Simulation summary

Task: estimate the r2SCAN result for CaNiAl (Pnma).
Answer: 3d orbital population per Ni atom (occupied states) 9.0, barycentre of the filled part of the Ni 3d band referenced to the Fermi energy -1.67 eV, 3p orbital population per Al atom (occupied states) 2.7 and barycentre of the filled part of the Al 3p band referenced to the Fermi energy -2.50 eV

Q: What does r2SCAN give for LaTiTaGe2 (I-4m2)?
A: The 5d orbital population per La atom (occupied states) is 2.2, the barycentre of the filled part of the La 5d band referenced to the Fermi energy is -2.37 eV, the 4f orbital population per La atom (occupied states) is 0.2, the barycentre of the filled part of the La 4f band referenced to the Fermi energy is -1.51 eV, the 3d orbital population per Ti atom (occupied states) is 2.8 and the barycentre of the filled part of the Ti 3d band referenced to the Fermi energy is -1.22 eV.

Task: estimate the r2SCAN+rVV10 result for C8H9F8N4NiSb (P4/nmm).
Answer: 2p orbital population per F atom (occupied states) 5.6 and VBM-referenced center of mass of the occupied F 2p partial DOS -4.67 eV

Q: What does r2SCAN+rVV10 give for C2H4CuN8O2 (P-1)?
A: The 2p orbital population per N atom (occupied states) is 3.2, the VBM-referenced center of mass of the occupied N 2p partial DOS is -4.40 eV, the 1s orbital population per H atom (occupied states) is 0.4 and the VBM-referenced center of mass of the occupied H 1s partial DOS is -7.74 eV.

Task: estimate the r2SCAN result for CaSc2Zn3 (P4/mmm).
Answer: 3d orbital population per Sc atom (occupied states) 2.2, barycentre of the filled part of the Sc 3d band referenced to the Fermi energy -1.50 eV, 3d orbital population per Zn atom (occupied states) 10 and barycentre of the filled part of the Zn 3d band referenced to the Fermi energy -7.22 eV

Task: estimate the r2SCAN result for Mg2Rh4SnGe (P4/mmm).
Answer: 4s orbital population per Ge atom (occupied states) 1.4, barycentre of the filled part of the Ge 4s band referenced to the Fermi energy -10.17 eV, 4p orbital population per Ge atom (occupied states) 3.0 and barycentre of the filled part of the Ge 4p band referenced to the Fermi energy -4.77 eV

Q: What does r2SCAN give for ZnIn8Bi2 (Immm)?
A: The 6s orbital population per Bi atom (occupied states) is 1.7, the barycentre of the filled part of the Bi 6s band referenced to the Fermi energy is -10.69 eV, the 6p orbital population per Bi atom (occupied states) is 3.1 and the barycentre of the filled part of the Bi 6p band referenced to the Fermi energy is -2.69 eV.

Q: What does r2SCAN give for Y2RhSb (P21/m)?
A: The 5p orbital population per Sb atom (occupied states) is 3.8 and the barycentre of the filled part of the Sb 5p band referenced to the Fermi energy is -3.02 eV.

Q: What does r2SCAN give for Zr6VGa2 (P-62m)?
A: The 4p orbital population per Ga atom (occupied states) is 2.6 and the barycentre of the filled part of the Ga 4p band referenced to the Fermi energy is -1.88 eV.

Q: What does r2SCAN+rVV10 give for KNa2Sn2Cl7 (Imm2)?
A: The 3p orbital population per K atom (occupied states) is 6.0, the VBM-referenced center of mass of the occupied K 3p partial DOS is -14.12 eV, the 5s orbital population per Sn atom (occupied states) is 1.9, the VBM-referenced center of mass of the occupied Sn 5s partial DOS is -5.29 eV, the 5p orbital population per Sn atom (occupied states) is 1.4 and the 3p orbital population per Cl atom (occupied states) is 5.6.

Q: What does r2SCAN give for Y3Pd2CuAl3 (P-62m)?
A: The 4d orbital population per Y atom (occupied states) is 2.1, the barycentre of the filled part of the Y 4d band referenced to the Fermi energy is -2.35 eV, the 4d orbital population per Pd atom (occupied states) is 9.3, the barycentre of the filled part of the Pd 4d band referenced to the Fermi energy is -3.62 eV, the 3d orbital population per Cu atom (occupied states) is 9.7 and the barycentre of the filled part of the Cu 3d band referenced to the Fermi energy is -3.63 eV.

Q: What does r2SCAN+rVV10 give for Rb2Au2Se3 (C2/c)?
A: The 4p orbital population per Rb atom (occupied states) is 6.0, the VBM-referenced center of mass of the occupied Rb 4p partial DOS is -10.85 eV, the 5d orbital population per Au atom (occupied states) is 9.6, the VBM-referenced center of mass of the occupied Au 5d partial DOS is -3.22 eV, the 4p orbital population per Se atom (occupied states) is 4.6 and the VBM-referenced center of mass of the occupied Se 4p partial DOS is -2.31 eV.

Q: What does r2SCAN give for CaLaAg (I4mm)?
A: The 5d orbital population per La atom (occupied states) is 2.5, the barycentre of the filled part of the La 5d band referenced to the Fermi energy is -1.09 eV, the 4f orbital population per La atom (occupied states) is 0.1, the barycentre of the filled part of the La 4f band referenced to the Fermi energy is -1.16 eV, the 4d orbital population per Ag atom (occupied states) is 9.8 and the barycentre of the filled part of the Ag 4d band referenced to the Fermi energy is -5.06 eV.

Task: estimate the r2SCAN result for Pt3Cu3In2 (Pmmm).
Answer: 5p orbital population per In atom (occupied states) 2.3 and barycentre of the filled part of the In 5p band referenced to the Fermi energy -4.57 eV

Task: estimate the r2SCAN result for TiRuIr6 (P4/mmm).
Answer: 3d orbital population per Ti atom (occupied states) 2.8, barycentre of the filled part of the Ti 3d band referenced to the Fermi energy -2.81 eV, 4d orbital population per Ru atom (occupied states) 7.2, barycentre of the filled part of the Ru 4d band referenced to the Fermi energy -3.47 eV, 5d orbital population per Ir atom (occupied states) 7.8 and barycentre of the filled part of the Ir 5d band referenced to the Fermi energy -3.74 eV

Task: estimate the r2SCAN+rVV10 result for C15H9Br3N2O4S (P-1).
Answer: 2p orbital population per N atom (occupied states) 3.9, VBM-referenced center of mass of the occupied N 2p partial DOS -5.75 eV, 3p orbital population per S atom (occupied states) 1.6, VBM-referenced center of mass of the occupied S 3p partial DOS -7.69 eV, 4p orbital population per Br atom (occupied states) 5.0 and VBM-referenced center of mass of the occupied Br 4p partial DOS -2.61 eV

Q: What does r2SCAN give for KCd(OCN)3 (Pnma)?
A: The 3p orbital population per K atom (occupied states) is 6.0, the VBM-referenced center of mass of the occupied K 3p partial DOS is -11.23 eV, the 4d orbital population per Cd atom (occupied states) is 10, the VBM-referenced center of mass of the occupied Cd 4d partial DOS is -6.30 eV, the 2p orbital population per C atom (occupied states) is 1.8 and the VBM-referenced center of mass of the occupied C 2p partial DOS is -4.74 eV.

Q: What does r2SCAN give for ScZrIn2 (P4/mmm)?
A: The 3d orbital population per Sc atom (occupied states) is 1.9, the barycentre of the filled part of the Sc 3d band referenced to the Fermi energy is -1.39 eV, the 4d orbital population per Zr atom (occupied states) is 3.1, the barycentre of the filled part of the Zr 4d band referenced to the Fermi energy is -1.56 eV, the 5s orbital population per In atom (occupied states) is 1.1 and the barycentre of the filled part of the In 5s band referenced to the Fermi energy is -6.03 eV.

Task: estimate the r2SCAN result for Sr2Pd4As3P (P-4m2).
Answer: 3p orbital population per P atom (occupied states) 3.8 and barycentre of the filled part of the P 3p band referenced to the Fermi energy -3.61 eV

Task: estimate the r2SCAN result for Pu2Pt4GaSi3 (P-4m2).
Answer: 6d orbital population per Pu atom (occupied states) 2.5, barycentre of the filled part of the Pu 6d band referenced to the Fermi energy -3.57 eV, 5f orbital population per Pu atom (occupied states) 5.3, barycentre of the filled part of the Pu 5f band referenced to the Fermi energy -1.10 eV, 5d orbital population per Pt atom (occupied states) 8.9 and barycentre of the filled part of the Pt 5d band referenced to the Fermi energy -4.27 eV

Q: What does r2SCAN give for Ba3Ca2Au4 (C2/m)?
A: The 5p orbital population per Ba atom (occupied states) is 6.0, the barycentre of the filled part of the Ba 5p band referenced to the Fermi energy is -14.35 eV, the 5d orbital population per Au atom (occupied states) is 9.8 and the barycentre of the filled part of the Au 5d band referenced to the Fermi energy is -4.71 eV.

Q: What does r2SCAN+rVV10 give for AuNpI5 (C2/c)?
A: The 5d orbital population per Au atom (occupied states) is 9.7, the VBM-referenced center of mass of the occupied Au 5d partial DOS is -3.12 eV, the 6d orbital population per Np atom (occupied states) is 2.4, the 5f orbital population per Np atom (occupied states) is 4.0, the VBM-referenced center of mass of the occupied Np 5f partial DOS is -1.03 eV and the 5p orbital population per I atom (occupied states) is 5.1.

Q: What does r2SCAN give for YAgSi (P-62m)?
A: The 4d orbital population per Y atom (occupied states) is 2.2, the barycentre of the filled part of the Y 4d band referenced to the Fermi energy is -2.57 eV, the 4d orbital population per Ag atom (occupied states) is 9.7, the barycentre of the filled part of the Ag 4d band referenced to the Fermi energy is -5.35 eV, the 3p orbital population per Si atom (occupied states) is 3.4 and the barycentre of the filled part of the Si 3p band referenced to the Fermi energy is -2.52 eV.

Q: What does r2SCAN+rVV10 give for CH5ClNO3PZn (P21/c)?
A: The 2p orbital population per N atom (occupied states) is 3.8, the VBM-referenced center of mass of the occupied N 2p partial DOS is -7.01 eV, the 1s orbital population per H atom (occupied states) is 0.5, the VBM-referenced center of mass of the occupied H 1s partial DOS is -5.76 eV, the 3d orbital population per Zn atom (occupied states) is 9.9 and the VBM-referenced center of mass of the occupied Zn 3d partial DOS is -3.86 eV.

Task: estimate the r2SCAN result for Mn4Co3Ru (Pmmm).
Answer: 3d orbital population per Mn atom (occupied states) 5.7, barycentre of the filled part of the Mn 3d band referenced to the Fermi energy -2.21 eV, 3d orbital population per Co atom (occupied states) 7.9, barycentre of the filled part of the Co 3d band referenced to the Fermi energy -1.77 eV, 4d orbital population per Ru atom (occupied states) 7.4 and barycentre of the filled part of the Ru 4d band referenced to the Fermi energy -2.90 eV

Task: estimate the r2SCAN result for Nb2VW3Mo6 (Immm).
Answer: 4d orbital population per Mo atom (occupied states) 5.2 and barycentre of the filled part of the Mo 4d band referenced to the Fermi energy -2.64 eV

Task: estimate the r2SCAN result for Ca3N2 (Pbcn).
Answer: 2p orbital population per N atom (occupied states) 4.9 and VBM-referenced center of mass of the occupied N 2p partial DOS -0.72 eV

Task: estimate the r2SCAN+rVV10 result for Tl2SnBr6 (I4/m).
Answer: 6s orbital population per Tl atom (occupied states) 2.0, VBM-referenced center of mass of the occupied Tl 6s partial DOS -3.28 eV, 6p orbital population per Tl atom (occupied states) 0.7, 5s orbital population per Sn atom (occupied states) 1.2, VBM-referenced center of mass of the occupied Sn 5s partial DOS -7.50 eV and 5p orbital population per Sn atom (occupied states) 1.9

Task: estimate the r2SCAN result for NaCoMnSe3 (P21/m).
Answer: 3d orbital population per Co atom (occupied states) 7.5, VBM-referenced center of mass of the occupied Co 3d partial DOS -2.69 eV, 3d orbital population per Mn atom (occupied states) 5.3, VBM-referenced center of mass of the occupied Mn 3d partial DOS -3.45 eV, 4p orbital population per Se atom (occupied states) 4.9 and VBM-referenced center of mass of the occupied Se 4p partial DOS -3.11 eV

Q: What does r2SCAN give for NbCo5 (F-43m)?
A: The 4d orbital population per Nb atom (occupied states) is 4.5, the barycentre of the filled part of the Nb 4d band referenced to the Fermi energy is -3.06 eV, the 3d orbital population per Co atom (occupied states) is 7.7 and the barycentre of the filled part of the Co 3d band referenced to the Fermi energy is -2.98 eV.

Task: estimate the r2SCAN result for La4NS3Cl3 (P63mc).
Answer: 3p orbital population per S atom (occupied states) 4.7, VBM-referenced center of mass of the occupied S 3p partial DOS -1.26 eV, 3p orbital population per Cl atom (occupied states) 5.4 and VBM-referenced center of mass of the occupied Cl 3p partial DOS -3.48 eV

Task: estimate the r2SCAN result for Au2InBi (Pm).
Answer: 6s orbital population per Bi atom (occupied states) 1.9, barycentre of the filled part of the Bi 6s band referenced to the Fermi energy -10.92 eV, 6p orbital population per Bi atom (occupied states) 3.1 and barycentre of the filled part of the Bi 6p band referenced to the Fermi energy -3.48 eV